Calculated properties

Ge1 O7 V2 in P-421m, No. 113 was studied in HSE06 hybrid DFT, where its calculated direct gap Eg^dir equals 4.81 eV and its bandgap calculated with spin–orbit coupling (SOC) equals 4.77 eV.
ordered NaGaTe1.5Se0.5 in C2, No. 5 was studied in HSE06 hybrid DFT, where its calculated direct gap Eg^dir equals 2.42 eV, its bandgap calculated with spin–orbit coupling (SOC) equals 2.27 eV and its calculated smallest direct gap including spin–orbit coupling (SOC) equals 2.27 eV.
Within HSE06 hybrid DFT, PbAu2Cl8 in I422 is found to have a calculated direct gap Eg^dir of 2.45 eV, a bandgap calculated with spin–orbit coupling (SOC) of 2.21 eV and a calculated smallest direct gap including spin–orbit coupling (SOC) of 2.48 eV.
Within HSE06 hybrid DFT, Ce1 Cl6 K1 Rb1 in P-31c, No. 163 is found to have a calculated direct gap Eg^dir of 3.26 eV and a bandgap calculated with spin–orbit coupling (SOC) of 3.17 eV.